Computed values

| formula | symmetry | functional | result |
|---|---|---|---|
| ordered Sc0.5Ga0.5N | No. 129 | DFT (PBEsol) | volume of the conventional unit cell 83.23 Å³; number of atoms in the cell 8 |
| YScAl2N4 | No. 10 | SevenNet-l3i5 (machine-learned potential) | volume of the conventional unit cell 86.23 Å³; number of atoms in the cell 8 |
| HfZrO | No. 156 | r2SCAN meta-GGA | volume of the conventional unit cell (Z = 1) 47.06 Å³ |
| ordered TaZr0.25Ti0.75Si | No. 12 | PET-OMat-S (machine-learned potential) | volume of the conventional unit cell (24 atoms) 388.9 Å³ |